With HSE06, we obtain for hexagonal Dy3CuGeSe7 [P63, No. 173] (remark: 4f levels left out) a calculated minimum direct energy gap of 2.04 eV. With r2SCAN, we obtain for orthorhombic V2Cr3Si3 (vanadium chromium silicide) [Ibam, No. 72] an elastic modulus c44 of 85.9 GPa, an elastic modulus c55 of 117 GPa and an elastic modulus c66 of 126 GPa.